Computed values

At the r²SCAN+rVV10 with HSE06 band edges level, a bilayer with Mo0.25W0.75S2 on top of PtSSe (remark: this method failed a lab check: barrier for holes) shows a valence band offset ΔEv (positive if lower in Mo0.25W0.75S2) of -0.080 eV. According to r²SCAN+rVV10 with HSE06 band edges, a bilayer with HfSeS on top of Mo0.75W0.25Te2 (remark: this method failed a lab check: barrier for holes) has a valence band offset ΔEv (positive if lower in HfSeS) of 1.063 eV. At the r²SCAN+rVV10 with HSE06 band edges level, a bilayer with InOBr on top of SbI3 (remark: this method failed a lab check: barrier for holes) shows a valence band offset ΔEv (positive if lower in InOBr) of 1.52 eV. At the r²SCAN+rVV10 with HSE06 band edges level, a bilayer with SnS2 on top of GaS (remark: this method failed a lab check: barrier for holes) shows a valence band offset ΔEv (positive if lower in SnS2) of 0.569 eV. According to r²SCAN+rVV10 with HSE06 band edges, a bilayer with InOCl on top of SnS2 (remark: this method failed a lab check: barrier for holes) has a valence band offset ΔEv (positive if lower in InOCl) of 1.32 eV. According to r²SCAN+rVV10 with HSE06 band edges, a bilayer with WSSe on top of SnSe2 (remark: unreliable, as it has next to no gap; this method failed a lab check: barrier for holes) has a valence band offset ΔEv (positive if lower in WSSe) of -1.25 eV. At the r²SCAN+rVV10 with HSE06 band edges level, a bilayer with InSe on top of In2Se3-oct (remark: this method failed a lab check: barrier for holes) shows a valence band offset ΔEv (positive if lower in InSe) of -0.324 eV. According to r²SCAN+rVV10 with HSE06 band edges, a bilayer with ZrSe3 on top of PdSe2 (remark: this method failed a lab check: barrier for holes) has a valence band offset ΔEv (positive if lower in ZrSe3) of -0.155 eV. At the r²SCAN+rVV10 with HSE06 band edges level, a bilayer with BiClTe on top of GaS (remark: this method failed a lab check: barrier for holes) shows a valence band offset ΔEv (positive if lower in BiClTe) of -0.860 eV. According to r²SCAN+rVV10 with HSE06 band edges, a bilayer with HfSeS on top of WSeS (remark: this method failed a lab check: barrier for holes) has a valence band offset ΔEv (positive if lower in HfSeS) of 0.232 eV. According to r²SCAN+rVV10 with HSE06 band edges, a bilayer with Bi2Se3 on top of WSTe (remark: unreliable, as it has next to no gap; this method failed a lab check: barrier for holes) has a valence band offset ΔEv (positive if lower in Bi2Se3) of 1.23 eV. At the r²SCAN+rVV10 with HSE06 band edges level, a bilayer with Mo0.5W0.5S2 on top of PtSeS (remark: this method failed a lab check: barrier for holes) shows a valence band offset ΔEv (positive if lower in Mo0.5W0.5S2) of -0.654 eV. According to r²SCAN+rVV10 with HSE06 band edges, In2Se3-tet on ZrSSe (remark: this method failed a lab check: barrier for holes) has a valence band offset ΔEv (positive if lower in In2Se3-tet) of -0.772 eV. At the r²SCAN+rVV10 with HSE06 band edges level, a bilayer with ScOBr on top of CdPSe3 (remark: this method failed a lab check: barrier for holes) shows a valence band offset ΔEv (positive if lower in ScOBr) of 1.89 eV. At the r²SCAN+rVV10 with HSE06 band edges level, TiNBr on Bi2Te2Se (remark: unreliable, as it has next to no gap; this method failed a lab check: barrier for holes) shows a valence band offset ΔEv (positive if lower in TiNBr) of 1.282 eV. At the r²SCAN+rVV10 with HSE06 band edges level, a bilayer with In2Se3-tet on top of PtS2 (remark: this method failed a lab check: barrier for holes) shows a valence band offset ΔEv (positive if lower in In2Se3-tet) of -1.364 eV. At the r²SCAN+rVV10 with HSE06 band edges level, WSSe on GaTe (remark: this method failed a lab check: barrier for holes) shows a valence band offset ΔEv (positive if lower in WSSe) of -0.404 eV. According to r²SCAN+rVV10 with HSE06 band edges, a bilayer with arsenene on top of WSi2N4 (remark: this method failed a lab check: barrier for holes) has a valence band offset ΔEv (positive if lower in arsenene) of -0.061 eV. At the r²SCAN+rVV10 with HSE06 band edges level, In2Se3-tet on GaSe (remark: this method failed a lab check: barrier for holes) shows a valence band offset ΔEv (positive if lower in In2Se3-tet) of -0.857 eV. According to r²SCAN+rVV10 with HSE06 band edges, a bilayer with PtTeS on top of Mo0.75W0.25Se2 (remark: this method failed a lab check: barrier for holes) has a valence band offset ΔEv (positive if lower in PtTeS) of 0.812 eV. At the r²SCAN+rVV10 with HSE06 band edges level, a bilayer with WTeSe on top of Mo0.5W0.5S2 (remark: this method failed a lab check: barrier for holes) shows a valence band offset ΔEv (positive if lower in WTeSe) of -0.665 eV. At the r²SCAN+rVV10 with HSE06 band edges level, a bilayer with BiITe on top of ZrNCl (remark: this method failed a lab check: barrier for holes) shows a valence band offset ΔEv (positive if lower in BiITe) of -1.637 eV. At the r²SCAN+rVV10 with HSE06 band edges level, a bilayer with WSeS on top of MoTe2 (remark: this method failed a lab check: barrier for holes) shows a valence band offset ΔEv (positive if lower in WSeS) of 0.782 eV. At the r²SCAN+rVV10 with HSE06 band edges level, a bilayer with Mo0.25W0.75Te2 on top of MoSeS (remark: this method failed a lab check: barrier for holes) shows a valence band offset ΔEv (positive if lower in Mo0.25W0.75Te2) of -1.371 eV. According to r²SCAN+rVV10 with HSE06 band edges, a bilayer with WSeS on top of BiOBr (remark: this method failed a lab check: barrier for holes) has a valence band offset ΔEv (positive if lower in WSeS) of -2.02 eV. According to r²SCAN+rVV10 with HSE06 band edges, a bilayer with ZrS2 on top of phosphorene (remark: unreliable, as it has next to no gap; this method failed a lab check: barrier for holes) has a valence band offset ΔEv (positive if lower in ZrS2) of 1.49 eV.